{"compound": "Fe4O5F3", "space_group": "Pc", "method": "r2SCAN+U", "effective electron mass in the c direction [mₑ]": 7.9, "electron m* (∥ b) [mₑ]": 8.5}